formula; space group; method; result
tetragonal Ir₂Ni₂P₃Y₂; I4̄m2; r2SCAN meta-GGA; "DOS at the Fermi level (SOC included) 0.40 per eV per atom; E_coh (SOC) 5.59 eV/atom"
orthorhombic N₂UV; Pnma; r2SCAN meta-GGA; DOS at the Fermi level (SOC included) 0.40 per eV per atom
trigonal Ce₂P₃U; P3̄m1; r²SCAN+rVV10; DOS at the Fermi level (SOC included) 0.88 per eV per atom
tetragonal AgCuHgS₄Sn; I4̄; r2SCAN meta-GGA; DOS at the Fermi level (SOC included) 0.002 per eV per atom